Computed values

Calculations on phosphorene on GaGeTe with r2SCAN+rVV10 with HSE06 band edges (remark: this method failed a lab check: barrier for holes) yield a valence band offset Ev(bottom layer) − Ev(top layer) of -0.00469 eV.
With r2SCAN+rVV10 shifted to the HSE06 gap, we obtain for GdH2I4La (P-6m2, No. 187) a lowest photon energy with direct absorption coefficient α_dir ≥ 1 μm⁻¹ of 3.81 eV, a theoretical energy difference ΔE (absorption onset minus band gap) of 0.12 eV, a lowest photon energy with direct absorption coefficient α_dir ≥ 10 μm⁻¹ of 4.57 eV, a direct absorption coefficient at 589 nm of 0.00 per μm and a limiting efficiency of a 0.5-micrometre-thick solar cell based on the direct absorption spectrum of 0.3 %.
With HSE06, we obtain for a vacant oxygen site in glassy Hf18.18La18.18O63.64 (mean value for the sites sampled) (remark: this method missed its lab check; a learned potential made the glass; only 3 of 6 sites gave a value) an ε_vert(-1→-2) − E_VBM of 5.45 eV and a -1 → -2 charge transition level below the conduction band bottom, atoms fixed in the relaxed structure of charge state -1 of -0.13 eV.
Calculations on FeLa3LiO8Sr (Amm2, No. 38) with r2SCAN with spin–orbit coupling yield a magnetic anisotropy constant K of 0.92 MJ/m³.